{"formula": "olivine-type Mg2SiS4", "case": "Si on the S site, crystallographic site 8d, x/a = 0.17, y/b = 0.52, z/c = 0.25", "xc": "r2SCAN with HSE06 band edges", "remark": "further charges may be stable", "(+4/+2) level relative to the valence band maximum [eV]": 0.60, "(+4/+2) level's depth below the conduction band minimum [eV]": 3.43, "(+2/+1) level relative to the valence band maximum [eV]": 1.52, "(+2/+1) level's depth below the conduction band minimum [eV]": 2.51, "(+1/0) level relative to the valence band maximum [eV]": 2.04, "donor ionization energy (+1/0) [eV]": 1.99}
{"formula": "ordered AgGaSe0.5S1.5", "sg": "#5", "case": "substitutional Mg impurity at the Ga site", "xc": "r2SCAN with HSE06 band edges", "acceptor ionization energy (0/-1) [eV]": 0.08, "(0/-1) level's depth below the conduction band minimum [eV]": 1.95}